Computed values

Formula & Space group & Theory & Volume of the conventional unit cell (48 atoms) [Å³] & Volume per atom [Å³] \\
\hline
triclinic Ag$_{16}$GeSi$_7$S$_{24}$ & #1 & r2SCANh & 1039 & 21.64 \\